Fe2V4O13 in P4/m; r²SCAN; unit cell volume 403.6 Å³; number of atoms in the cell 19